DFT results

Compound	Symmetry	Case	Theory	Remark	Electron effective mass m* [m0]
NaCdPS4	I-4	-	DFT-LDA	-	0.38
CrVO4-type TiPO4	Cmcm	-	r2SCAN+U	-	5.20
BiSbSSe2	Cm	-	optB86b-vdW	-	0.18
cubic calcium zirconium hexafluoride	Fm-3m	-	r2SCAN meta-GGA	-	4.30
PuRuF6	P-1	-	r2SCAN meta-GGA	-	13.00
Cs5AsSe4F2	Amm2	-	r2SCAN+rVV10	-	0.92
C2N4O4S3	C2/c	at 3 GPa	r2SCAN+D3(BJ)	-	2.45
C6H18Cl4MnN2	P21/c	-	r2SCAN+rVV10	-	19.00
Fr3Sb2Br9	P-3m1	-	r2SCAN+rVV10	-	0.45
RbNiSbF6	P3	-	DFT (PBEsol)	doubtful	6.01
WSi3O8	Immm	-	HSE06 hybrid DFT	-	1.95
Ac2HfP2N6	R-3m	-	r2SCAN meta-GGA	-	0.69
C4H7N3S2	P21/c	-	r2SCAN+D3(BJ)	doubtful: the cells may differ in a second way, such as a distortion that only some of them made, so their differences needn't come from the stated change	0.78
Co3Cr3Sb2O16	P1	-	r2SCAN+U	-	7.40
LiCrAmF6	P21/c	-	r2SCAN+U	-	10.00
C16H21AlClN	P-1	-	r2SCAN+rVV10	-	5.20
TlSb2O4Br	P4/mmm	-	r2SCAN meta-GGA	-	0.29
Rb2CuMgCl5	Cmc21	-	r2SCAN+rVV10	-	0.43
KNaV4O9·2H2O	C2/c	-	r2SCAN+U	-	23.00
ZnPaMo2O8	I-4	-	r2SCAN+U	-	5.20
ethanenitrile	Cmc21	-	r2SCAN+rVV10	-	1.30
NbAsO4	P21	-	r2SCAN meta-GGA	-	1.60
cadmium orthovanadate	Cmce	-	r2SCAN meta-GGA	-	2.90
LiHgPd2F8	C2/m	-	r2SCAN meta-GGA	-	4.50